Simulation summary

[r²SCAN] AgLa₃Si₂ in Pnma: net magnetization = 0.13 T, DOS spin polarization at E_F = 56 %
[r2SCAN+rVV10] K₂Pa₂PuTe₆ in C2/m: net magnetization = 0.22 T, DOS spin polarization at E_F = 100 %
[r2SCAN+U] Ag₇CrF₁₂ in R-3: net magnetization = 0.040 T, DOS spin polarization at E_F = 100 %
[r2SCAN+U] NaMnSi2O6 in C2/c: net magnetization = 0.44 T
[r2SCAN+rVV10] C14H24FeKN8 in I4/m: net magnetization = 0.026 T
[r2SCAN+U] Ce₇O₁₂ in R-3: net magnetization = 0.16 T, DOS spin polarization at E_F = 100 %
[r²SCAN] AlAmO₃ in I4/mcm: net magnetization = 1.33 T, DOS spin polarization at E_F = 100 %
[r²SCAN] O₃₃PTa₁₂ in C2: net magnetization = 0.016 T, DOS spin polarization at E_F = -49 %